[r2SCAN meta-GGA] Br in the Ni matrix (T = 500 K): grain boundary segregation free energy = -1.239 eV, segregation energy at the most favorable site = -1.439 eV, solute-induced volume change ΔV per solute atom = 8.072 Å³